Compound	Space group	Case	Method	Remark	Calculated bandgap [eV]	experimental value
ZrO2	Pca21	-	r2SCAN	-	4.40	ZrO2 (phase not stated): band gap = 5.8 eV (indirect)
PuCs₂B₂O₇	C2/c	-	HSE06	-	2.98	-
Al₄NP₂As	Pmm2	uniaxially strained by -0.5% along [001]	HSE06	-	1.59	-
PbTi₂GeW₂O₁₂	Pc	-	G0W0 with spin-orbit coupling	-	3.09	-
erbium iron germanide (Er₃FeGe₃)	Cmcm	-	r2SCAN	4f levels left out	0.00	-
BaFePO₄F₂	P2₁/c	-	r²SCAN+U	-	2.54	-
SiGe	P6₃mc	+0.5% biaxial strain parallel to (101̄0)	HSE06	-	0.99	Si0.5Ge0.5 (alloy, amorphous): optical gap = 1.45 eV (film, hydrogenated a-Si,Ge:H, about 50 at.% Ge, glow discharge, Tauc plot)
Mn-Tl compound MnTl₁₂	Im3̄	-	PBEsol	-	0.00	-
rock-salt ZnTe	Fm-3m	-	N12-SX	-	0.00	ZnTe (F-43m): band gap = 2.26 eV (bulk)
Na₂SiSTe₂	I4mm	-	OFR2	-	0.00	-
Li-Au-Cd compound Li₂Au₅Cd	I4/mmm	-	r2SCAN	-	0.00	-
magnesium zirconium titanium oxide (Mg₂ZrTiO₆)	R3	-	HSE06	-	5.16	-
sodium cobalt zirconium selenide (NaCoZrSe₃)	P2₁/m	-	HSE06	-	0.89	-
sodium silver oxide (Na₃AgO₂)	Ibam	-	HSE06	-	2.28	-
Mg2Y2LuIn	P-3m1	+1.5% biaxial strain in the (0001) plane, other dimensions held	r2SCAN	-	0.00	-
iron iridium germanide (Fe₆IrGe)	R3̄m	-	r2SCAN	-	0.00	-
InB5P4As2	P3m1	-	HSE06	-	0.00	-
barium samarium indium sulfide (Ba₂SmInS₅)	Cmc2₁	-	HSE06	4f levels left out	2.62	-
MnONH	R3m	-	r²SCAN+rVV10	-	1.98	-
sodium indium oxide (Na₃InO₃)	P1̄	-	HSE06	-	3.05	-
rocksalt tin monotelluride	Fm3̄m	-	HSE06	-	0.20	band gap = 0.18 eV (NaCl type, 300 K)
lanthanum indium germanide (La₄In₃Ge)	Pmm2	-	r2SCAN	-	0.00	-
cesium yttrium fluoride (Cs₃YF₆)	P2₁/c	-	HSE06	-	8.31	-
titanium germanide (Ti₈Ge)	I4/mmm	-	PBEsol	-	0.00	-